Computed values

Formula; Symmetry; Method; Result
hexagonal HgZn2S3; #186; Stillinger-Weber (force field); cell volume V (Z = 2) 257.7 Å³
WSnTe2Se2; P-1; optB88-vdW; cell volume V (Z = 2) 363.2 Å³
Cs2TaBr3ClI2; Fmm2; DFT-HSE06; "cell volume V 1438 Å³; number of formula units Z 4; volume per atom 39.95 Å³"
trigonal BaCaAg2As2; #164; BEEF-vdW; "cell volume V 155.9 Å³; number of formula units Z 1"
SrGaTaO5; C2/c; DFT-r2SCAN; cell volume V (32 atoms) 436.6 Å³
hexagonal Nd3ZrSb5; #193; DFT-r2SCAN; "cell volume V 499.5 Å³; number of formula units Z 2"
hexagonal WVRu6; #187; DFT-HSE06; cell volume V (Z = 1) 108.2 Å³
monoclinic Rb6Au2OCl2; #12; r²SCAN+rVV10; cell volume V (22 atoms) 825.0 Å³
monoclinic C2P4O4Se3; #15; SevenNet-0+D3(BJ) (machine-learned potential); "cell volume V 996.9 Å³; number of atoms in the cell 52"
monoclinic InAlAsBi; #8; DFT-PBE; "cell volume V 250.7 Å³; number of formula units Z 2; volume per atom 31.33 Å³"
orthorhombic Rb2HgBi; #63; DFT-PBEsol; cell volume V (16 atoms) 647.3 Å³
α-CdSO4; Pmn21; DFT-PBE; "cell volume V 156.2 Å³; number of formula units Z 2; volume per atom 13.02 Å³"
orthorhombic NbW3; #71; DFT-r2SCAN; "cell volume V (Z = 2) 130.7 Å³; volume per atom 16.34 Å³"
hexagonal strontium digermanide; #191; DFT (LDA); "cell volume V 72.00 Å³; number of atoms in the cell 3; volume per atom 24.00 Å³"
monoclinic Sc5GeS5; #12; DFT-r2SCAN; "cell volume V 436.7 Å³; number of atoms in the cell 22"
tetragonal UCu2Sn2; #129; PET-OMat-S (machine-learned potential); "cell volume V 206.0 Å³; number of formula units Z 2; volume per atom 20.60 Å³"